crystal	symmetry	method	remark	result
Sc2SiS	R-3m	r2SCAN + spin-orbit coupling	The undoped crystal's own electrons and holes change the coefficient by 10 μV/K or more up to 10²¹ per cm³ at 300 K, up to 10²¹ at 600 K and up to 10²¹ at 900 K, and the second set's often at heavier doping and lower temperature too. Those values, of which some even have their sign reversed, hang on the overlap, and on giving electrons and holes the same relaxation time. r2SCAN can close a real gap. HSE06 gives these bands no gap	undoped conductivity over relaxation time (300 K) 190 ×10¹⁸ per Ω m s; undoped conductivity over relaxation time (600 K) 190 ×10¹⁸ per Ω m s; undoped conductivity over relaxation time (900 K) 190 ×10¹⁸ per Ω m s
orthorhombic Ba2ZnHfS5	Cmc21	HSE06 + spin-orbit coupling	-	undoped conductivity over relaxation time (a, 900 K) 0.00011 ×10¹⁸ per Ω m s; undoped conductivity over relaxation time (b, 900 K) 1.1e-05 ×10¹⁸ per Ω m s; undoped conductivity over relaxation time (c, 900 K) 3.6e-05 ×10¹⁸ per Ω m s
orthorhombic AgInZrS4	Imma	r2SCAN + spin-orbit coupling	The undoped crystal's own electrons and holes change the coefficient by 10 μV/K or more up to 10¹⁸ per cm³ at 900 K, and the second set's often at heavier doping and lower temperature too. Those values hang on the gap, and on giving electrons and holes the same relaxation time. r2SCAN usually makes a gap too narrow. HSE06 gives these bands a gap of 1.45 eV	undoped conductivity over relaxation time (a, 600 K) 0.00084 ×10¹⁸ per Ω m s; undoped conductivity over relaxation time (a, 900 K) 0.031 ×10¹⁸ per Ω m s; undoped conductivity over relaxation time (b, 600 K) 0.0010 ×10¹⁸ per Ω m s; undoped conductivity over relaxation time (b, 900 K) 0.036 ×10¹⁸ per Ω m s; undoped conductivity over relaxation time (c, 600 K) 0.00077 ×10¹⁸ per Ω m s; undoped conductivity over relaxation time (c, 900 K) 0.028 ×10¹⁸ per Ω m s
Mo2Te3Se	P3m1	HSE06 + spin-orbit coupling	-	undoped conductivity over relaxation time (a, 600 K) 0.0013 ×10¹⁸ per Ω m s; undoped conductivity over relaxation time (a, 900 K) 0.049 ×10¹⁸ per Ω m s; undoped conductivity over relaxation time (c, 600 K) 0.00015 ×10¹⁸ per Ω m s; undoped conductivity over relaxation time (c, 900 K) 0.0080 ×10¹⁸ per Ω m s
cubic InP	F-43m	HSE06 + spin-orbit coupling	-	undoped conductivity over relaxation time (900 K) 0.00091 ×10¹⁸ per Ω m s
hexagonal ScAgSn	P-62m	r2SCAN + spin-orbit coupling	The undoped crystal's own electrons and holes change the coefficient by 10 μV/K or more up to 10²¹ per cm³ at 300 K, up to 10²¹ at 600 K and up to 10²¹ at 900 K, and the second set's often at heavier doping and lower temperature too. Those values, of which some even have their sign reversed, hang on the overlap, and on giving electrons and holes the same relaxation time. r2SCAN can close a real gap. HSE06 gives these bands no gap	undoped conductivity over relaxation time (a, 300 K) 34 ×10¹⁸ per Ω m s; undoped conductivity over relaxation time (a, 600 K) 34 ×10¹⁸ per Ω m s; undoped conductivity over relaxation time (a, 900 K) 36 ×10¹⁸ per Ω m s; undoped conductivity over relaxation time (c, 300 K) 76 ×10¹⁸ per Ω m s; undoped conductivity over relaxation time (c, 600 K) 79 ×10¹⁸ per Ω m s; undoped conductivity over relaxation time (c, 900 K) 85 ×10¹⁸ per Ω m s
hexagonal WMoS4	P-6m2	HSE06 + spin-orbit coupling	-	undoped conductivity over relaxation time (a, 900 K) 0.0026 ×10¹⁸ per Ω m s
tetragonal Ag2MgSnSe4	I-42m	r2SCAN + spin-orbit coupling	The undoped crystal's own electrons and holes change the coefficient by 10 μV/K or more up to 10¹⁸ per cm³ at 600 K and up to 10¹⁹ at 900 K, and the second set's often at heavier doping and lower temperature too. Those values, of which some even have their sign reversed, hang on the gap, and on giving electrons and holes the same relaxation time. r2SCAN usually makes a gap too narrow. HSE06 gives these bands a gap of 0.97 eV	undoped conductivity over relaxation time (300 K) 0.00027 ×10¹⁸ per Ω m s; undoped conductivity over relaxation time (600 K) 0.058 ×10¹⁸ per Ω m s; undoped conductivity over relaxation time (900 K) 0.45 ×10¹⁸ per Ω m s